r2SCAN+U gives MgFeP2O7 (P-1) an energy of formation of -2.55 eV/atom.

r²SCAN predicts that tetragonal Y<sub>5</sub>AlSn<sub>2</sub> (I4/mcm, tetragonal) has an energy of formation of -0.61 eV/atom.

r²SCAN predicts that CaCu2Ga2 (P4/nmm) has an energy of formation of -0.34 eV/atom.

r2SCAN+rVV10 predicts that monoclinic Zr<sub>4</sub>SnTe<sub>5</sub> (C2/m, monoclinic) has an energy of formation of -0.90 eV/atom.

HSE06+D3(BJ) gives trigonal TiW<sub>3</sub>S<sub>4</sub>Se<sub>4</sub> (P3m1, trigonal) (remark: doubtful: it includes the strain energy of another functional's geometry) an energy of formation of -0.91 eV/atom.

r²SCAN gives tetragonal Ti<sub>4</sub>Nb<sub>3</sub>Sn (P4/mmm, tetragonal) an energy of formation of -0.13 eV/atom.

r2SCAN+rVV10 gives triclinic YRu<sub>3</sub>P<sub>4</sub> (P-1, triclinic) an energy of formation of -0.91 eV/atom.

r²SCAN predicts that rhombohedral TaNb<sub>2</sub>B<sub>6</sub> (R-3m, rhombohedral) has an energy of formation of -0.73 eV/atom.

r2SCAN+U gives trigonal RbLaPuCl<sub>6</sub> (P-31c, trigonal) an energy of formation of -2.46 eV/atom.

r2SCAN+U gives Cd3Ni2Mn3O8 (C222) an energy of formation of -1.48 eV/atom.

r2SCAN+rVV10 predicts that triclinic C<sub>17</sub>H<sub>15</sub>ClO (P-1, triclinic) has an energy of formation of -0.09 eV/atom.

GGA-PBEsol predicts that rhombohedral TaNb<sub>2</sub>W<sub>4</sub>Ru (R-3m, rhombohedral) has an energy of formation of -0.02 eV/atom.